La₂Ir₃PtP₄ (P4̄m2); r2SCAN meta-GGA; N(EF) including spin-orbit coupling 0.41 per eV per atom; binding energy per atom relative to free atoms (SOC included) 5.67 eV per atom
CrRh₃Ir₂ (P2₁/m); r2SCAN meta-GGA; N(EF) including spin-orbit coupling 0.95 per eV per atom; binding energy per atom relative to free atoms (SOC included) 5.45 eV per atom
plutonium diboride (PuB₂) (P6/mmm); r2SCAN meta-GGA; N(EF) including spin-orbit coupling 0.78 per eV per atom
SrLaPt (P4/mmm); r2SCAN meta-GGA; N(EF) including spin-orbit coupling 0.67 per eV per atom
VBi (Pmma); r2SCAN+rVV10; N(EF) including spin-orbit coupling 0.52 per eV per atom
Hf₃Mn₈Al (Cm); r2SCAN meta-GGA; N(EF) including spin-orbit coupling 0.69 per eV per atom; binding energy per atom relative to free atoms (SOC included) 4.10 eV per atom
ScZr₃Pt₂ (Pmc2₁); r2SCAN meta-GGA; N(EF) including spin-orbit coupling 0.50 per eV per atom; binding energy per atom relative to free atoms (SOC included) 6.09 eV per atom
Ba₂PtIn₂ (C2/m); r2SCAN meta-GGA; N(EF) including spin-orbit coupling 0.70 per eV per atom
TaRhAu (Imm2); r2SCAN meta-GGA; N(EF) including spin-orbit coupling 0.40 per eV per atom
Hf3Ni4Ge4 (Immm); r2SCAN meta-GGA; N(EF) including spin-orbit coupling 0.31 per eV per atom
Y₈AsTe₃S₃ (R3̄m); r2SCAN+rVV10; N(EF) including spin-orbit coupling 0.34 per eV per atom
Cu₂Sn (Fd3̄m); r2SCAN meta-GGA; N(EF) including spin-orbit coupling 0.33 per eV per atom
AuZn₇ (Fm3̄m); r2SCAN meta-GGA; N(EF) including spin-orbit coupling 0.31 per eV per atom
Ag₃TcI₂F₆ (P1̄); r2SCAN meta-GGA; N(EF) including spin-orbit coupling 0.53 per eV per atom
YPu₅P₆ (C2/m); r2SCAN meta-GGA; N(EF) including spin-orbit coupling 1.11 per eV per atom
Hf₄ZnGa₁₀Al (P4mm); r2SCAN meta-GGA; N(EF) including spin-orbit coupling 0.22 per eV per atom